| crystal | space group | theory | remark | result | measured |
|---|---|---|---|---|---|
| amorphous Zr/Ga-doped In<sub>2</sub>O<sub>3</sub> (12 cation % Zr and 7 cation % Ga) | - | r²SCAN+rVV10 | a learned potential made the glass | density 6.567 g/cm³; Young's modulus 102.801 GPa; mean coordination of the cations 5.578; mean bond length 2.134 Å; formation energy -2.042 eV/atom | - |
| InTlBr<sub>6</sub> | R-3 | r²SCAN | - | density 5.381 g/cm³; mean distance to the nearest neighbour 2.716 Å; lattice constant a 6.777 Å; lattice constant c 18.59 Å; mean distance from the Br site to its 2 nearest neighbours 2.751 Å | - |
| AsTe5 | Cmmm | r²SCAN+rVV10 | - | density 6.55 g/cm³ | - |
| CaAl<sub>2</sub>O<sub>4</sub> | P2<sub>1</sub>/m | r²SCAN | - | density 3.64 g/cm³; energy above competing phases -13 meV/atom; cohesive energy 6.27 eV/atom | CaAl2O4 (P21/c): density 2.98 g/cm³ (printed as relative density) |
| AcRu<sub>2</sub>Ge<sub>2</sub> | I4/mmm | r²SCAN | - | density 9.64 g/cm³; cohesive energy 5.48 eV/atom; states at Fermi level 0.326 per eV per atom | - |
| Ni<sub>3</sub>MoO<sub>6</sub> | R-3 | r²SCAN+U | - | density 5.73 g/cm³; energy above competing phases 144 meV/atom | - |
| K<sub>2</sub>BaS<sub>2</sub> | I4/mmm | HSE06 | - | density 3.091 g/cm³; mean distance to the nearest neighbour 3.159 Å; lattice constant a 4.392 Å; lattice constant c 15.58 Å; mean distance from the K site to its 4 nearest neighbours 3.055 Å | - |
| amorphous germanium-arsenic-selenium (20 at.% Ge, 7 at.% As and 73 at.% Se) | - | a learned potential | - | density 3.960 g/cm³; number density 30.803 atoms/nm³; mean coordination 2.473 | - |
| Ni<sub>2</sub>GaAlS<sub>5</sub> | C2/m | r²SCAN+rVV10 | - | density 4.19 g/cm³; energy above competing phases 22 meV/atom; cohesive energy 4.34 eV/atom | - |
| CdSnBiSb | I2<sub>1</sub>2<sub>1</sub>2<sub>1</sub> | r²SCAN | - | density 6.386 g/cm³; mean distance to the nearest neighbour 2.852 Å; lattice constant a 6.584 Å; lattice constant b 6.718 Å; lattice constant c 13.21 Å; mean distance from the Bi site to its 4 nearest neighbours 2.916 Å | - |
| MgWAg2 | P4/nmm | r²SCAN | - | density 10.25 g/cm³; energy above competing phases 57 meV/atom; cohesive energy 3.92 eV/atom; states at Fermi level 0.32 per eV per atom | - |
| amorphous Ge15Se50Te35 | - | r²SCAN+rVV10 | a learned potential made the glass | density 4.80 g/cm³ | - |
| TiV3Mo8 | P-4m2 | r²SCAN | - | density 8.184 g/cm³; mean distance to the nearest neighbour 2.726 Å; lattice constant a 5.179 Å; lattice constant c 7.325 Å; mean distance from the Mo site to its 6 nearest neighbours 2.590 Å | - |
| amorphous germanium-tellurium-selenium (36 at.% Ge, 28 at.% Te and 36 at.% Se) | - | r²SCAN+rVV10 | a learned potential made the glass | density 4.856 g/cm³; Young's modulus 22.432 GPa; mean coordination 2.747; mean bond length 2.506 Å; formation energy -0.092 eV/atom | - |
| LuTiO<sub>3</sub> | Cc | r²SCAN+U | - | density 7.36 g/cm³; energy above competing phases 21 meV/atom | - |
| Cu<sub>3</sub>MoO<sub>6</sub> | Ia-3 | r²SCAN+U | - | density 5.87 g/cm³; energy above competing phases 92 meV/atom | - |